DFT results

triclinic C12H16Cl2O3S in P-1 by hybrid DFT (HSE06) => calculated E_g (direct) 5.12 eV, calculated band gap including spin-orbit coupling 5.04 eV
monoclinic NaCaZnScSi4O12 in C2 by DFT (r2SCAN) => EFG V_zz (Na) 1.15 ×10²¹ V/m², Na-site field-gradient asymmetry parameter 0.55, Na NQCC (absolute value) 2.89 MHz, maximum sodium nuclear quadrupole resonance (NQR) frequency 1.52 MHz, EFG V_zz (Ca) 4.66 ×10²¹ V/m², Ca-site field-gradient asymmetry parameter 0.71
orthorhombic ScMgGa2 in Cmcm by DFT (r2SCAN) => Sc-3d N(E_F) per eV per Sc atom 0.82, Ga-4s N(E_F) per eV per Ga atom 0.038, Ga-4p N(E_F) per eV per Ga atom 0.32
triclinic Ba2Co2As2N in P-1 by DFT (r2SCAN) => elastic constant C24 0.6 GPa, elastic constant C25 2.5 GPa, elastic constant C26 -3.6 GPa, elastic constant C34 5.6 GPa, elastic constant C35 1.0 GPa, elastic constant C36 2.7 GPa
orthorhombic TiRu3O8 in Immm, calculated at 600 K by DFT (r2SCAN) => third- to second-order force ratio F_3/F_2 in percent at classical thermal displacements 20, % of heat-carrying phonon scattering from 4ph processes 14, Wigner coherence term as a percentage of total κ_L 8
BaCa2F6 in C2/m by DFT (r2SCAN) => elastic constant C46 5.6 GPa
orthorhombic Al3Ni2 in Immm, +2% equibiaxial strain in (100), other strain components zero by DFT-PBEsol => wavenumber of the lowest-lying optical phonon at the Brillouin zone centre (negative if imaginary) 78.17 cm-1
LuSi contact on Si(110), with Ir segregation by r2SCAN with HSE06 band edges (remark: this method failed its lab check) => barrier height Φ_Bn 0.47 eV, barrier height Φ_Bp 0.65 eV